VO2(M2) (C2/m), V 2p core level, reference: vanadium, in space group 229 by DFT (r2SCAN) => binding energy from the Fermi level 513.07 eV, binding energy shift 0.97 eV, initial state part of the shift 1.78 eV, screening part of the shift -0.82 eV
Pd$_3$Mg$_2$ (C2/m) by DFT (r2SCAN) => volume 15.4 Å³ per atom
ScLaS$_2$ (R3m) by DFT (r2SCAN) => nearest neighbours (Sc–S) 2.58 Å, nearest neighbours (La–S) 2.90 Å
AgScY$_4$ (P4/mmm) by DFT (r2SCAN) => volume 28.9 Å³ per atom
Mn$_8$Nb$_3$Sc (Cm) by DFT (r2SCAN) => log moment slope with log volume 1.53, hydrostatic bulk modulus 94.0 GPa
Co$_4$YCa (F$\bar{4}$3m) by DFT (r2SCAN) => field gradient Vzz (Ca) 0.00 ×10²¹ V/m², field gradient Vzz (Y) 0.00 ×10²¹ V/m², field gradient Vzz (Co) -1.59 ×10²¹ V/m², field gradient's asymmetry (Co) 0.00, quadrupole coupling size (Co) 16.1 MHz, highest NQR line (Co) 3.45 MHz
Zr2Co2Sn (Cmmm), (110) surface, 14.9 Å film by r2SCAN+rVV10 => density of states within about 0.2 eV of the Fermi level 0.864 states/eV per atom
IrAsO$_2$F$_6$ (Cmmm) by r2SCAN+D3(BJ) (remark: doubtful) => hole mass (harmonic mean over directions) 5.647 m_e